Compound	Symmetry	Case	experiment	Theory	Remark	Result
rutile MoO2	P42/mnm	-	-	PBEsol+DMFT	-	Sommerfeld coefficient γ 2.670 mJ/(mol K²)
Ca6In5N	R-3c	-	-	r²SCAN	-	convex hull distance ΔE_hull 57 meV/atom; E_coh per atom 3.09 eV/atom; density of states at the Fermi energy 0.46 per eV per atom; bare Sommerfeld coefficient 13.0 mJ/(mol K²); density ρ 4.15 g cm⁻³
PdIn	P6/mmm	-	-	PBEsol+DMFT	-	Sommerfeld coefficient γ 2.776 mJ/(mol K²)
LaYNi	P21/m	-	-	r²SCAN	-	convex hull distance ΔE_hull 42 meV/atom; E_coh per atom 4.44 eV/atom; density of states at the Fermi energy 0.82 per eV per atom; bare Sommerfeld coefficient 5.79 mJ/(mol K²); density ρ 5.89 g cm⁻³
amorphous Si68Ca25Zr7 oxynitride with 5% N	-	-	-	r2SCAN+rVV10	a learned potential made the glass	vibrational contribution to the entropy at 300 K 1.90 k_B per atom; E_ZPE 93.0 meV/atom
SrTiIr(100) slab	P4/nmm	6.4-Å-thick slab	-	PBEsol+DMFT	-	Sommerfeld coefficient γ 8.403 mJ/(mol K²)
Mg8In3Bi2	Cmmm	-	-	r²SCAN	-	convex hull distance ΔE_hull 79 meV/atom; E_coh per atom 2.08 eV/atom; density of states at the Fermi energy 0.32 per eV per atom; bare Sommerfeld coefficient 9.8 mJ/(mol K²); density ρ 4.63 g cm⁻³; DFT+SOC formation energy -0.115 eV/atom
Hg2InBi5	Cm	-	-	r2SCAN+rVV10	-	convex hull distance ΔE_hull 106 meV/atom; E_coh per atom 2.01 eV/atom; density of states at the Fermi energy 0.37 per eV per atom; bare Sommerfeld coefficient 7.04 mJ/(mol K²); density ρ 10.77 g cm⁻³; DFT+SOC formation energy 0.084 eV/atom
AgOF2	C2	-	-	r2SCAN+rVV10	-	S_vib(50 K) 21.2 J/(mol K); S_vib(100 K) 50.4 J/(mol K); S_vib(200 K) 96.8 J/(mol K); S_vib(298 K) 129.6 J/(mol K); S_vib(600 K) 193.2 J/(mol K); S_vib(1000 K) 242.4 J/(mol K)
Mo2Au	I4/mmm	-	-	PBEsol+DMFT	-	Sommerfeld coefficient γ 5.868 mJ/(mol K²)
KTl4Np3O12	Im-3m	-	-	r²SCAN	-	convex hull distance ΔE_hull 37 meV/atom; E_coh per atom 5.09 eV/atom; density of states at the Fermi energy 0.73 per eV per atom; bare Sommerfeld coefficient 34.6 mJ/(mol K²); density ρ 8.73 g cm⁻³; DFT+SOC formation energy -2.267 eV/atom
NbFeGe	P4/nmm	-	-	r²SCAN	-	convex hull distance ΔE_hull 0.0 meV/atom; E_coh per atom 5.36 eV/atom; density of states at the Fermi energy 0.40 per eV per atom; bare Sommerfeld coefficient 2.85 mJ/(mol K²); density ρ 8.23 g cm⁻³
MgNbPt2	Cmmm	-	-	PBEsol+DMFT	-	Sommerfeld coefficient γ 3.940 mJ/(mol K²)
alpha-CdSO4	-	pressure: 2 GPa	CdSO4 (orthorhombic, Pmn21) at ambient pressure: heat capacity 99.6 J/(mol K), standard entropy 123 J/(mol K) (298 K)	PBEsol	-	lowest Γ-point phonon frequency excluding acoustic modes (imaginary reported as negative) 61.19 1/cm; average linear thermal expansion coefficient at 300 K 10.56 ppm/K; overall Grueneisen parameter (T = 300 K) 1.011; heat capacity at constant pressure (300 K) 102.12 J/(mol K); 298.15 K entropy 124.38 J/(mol K)
HfCr2	Cmcm	-	HfCr2 (C14, P63/mmc): density 10.2 g/cm³	r²SCAN	-	convex hull distance ΔE_hull 99 meV/atom; E_coh per atom 4.35 eV/atom; density of states at the Fermi energy 0.62 per eV per atom; bare Sommerfeld coefficient 4.35 mJ/(mol K²); density ρ 9.92 g cm⁻³; DFT+SOC formation energy 0.095 eV/atom
HfGeS	P4/nmm	-	-	PBEsol	-	298.15 K entropy 87.99 J/(mol K)
Fe3Al2(100) slab	Fdd2	4.3-Å-thick slab	-	PBEsol+DMFT	doubtful: the cell's symmetry or starting geometry may have kept it from a lower structure	Sommerfeld coefficient γ 57.10 mJ/(mol K²)
ScCuZn3	P21/m	-	-	r²SCAN	-	convex hull distance ΔE_hull 57 meV/atom; E_coh per atom 2.72 eV/atom; density of states at the Fermi energy 0.38 per eV per atom; bare Sommerfeld coefficient 4.45 mJ/(mol K²); density ρ 6.64 g cm⁻³
Ta2Ru	P4/mmm	-	-	PBEsol+DMFT	-	Sommerfeld coefficient γ 5.949 mJ/(mol K²)
Hf6CrIn2	P-62m	-	-	r²SCAN	-	convex hull distance ΔE_hull 49 meV/atom; E_coh per atom 5.28 eV/atom; density of states at the Fermi energy 0.80 per eV per atom; bare Sommerfeld coefficient 17.01 mJ/(mol K²); density ρ 11.68 g cm⁻³; DFT+SOC formation energy -0.119 eV/atom
VMn2Si	P4/mmm	-1.5% equibiaxial strain in (001)	-	PBEsol+DMFT	-	Sommerfeld coefficient γ 13.236 mJ/(mol K²)
Y2IrSi3	P63/mmc	-	-	r²SCAN	-	convex hull distance ΔE_hull 0.0 meV/atom; E_coh per atom 5.90 eV/atom; density of states at the Fermi energy 0.24 per eV per atom; bare Sommerfeld coefficient 3.48 mJ/(mol K²); density ρ 6.58 g cm⁻³; DFT+SOC formation energy -1.000 eV/atom
CuMnSbS4	Imma	-	-	r²SCAN	-	S_vib(50 K) 21.0 J/(mol K); S_vib(100 K) 70.0 J/(mol K); S_vib(200 K) 158.2 J/(mol K); S_vib(298 K) 220.5 J/(mol K); S_vib(600 K) 337.4 J/(mol K); S_vib(1000 K) 425.6 J/(mol K)
BaAu2Al	P63/mmc	-	-	r²SCAN	-	convex hull distance ΔE_hull 62 meV/atom; E_coh per atom 3.79 eV/atom; density of states at the Fermi energy 0.40 per eV per atom; bare Sommerfeld coefficient 3.76 mJ/(mol K²); density ρ 9.00 g cm⁻³; DFT+SOC formation energy -0.693 eV/atom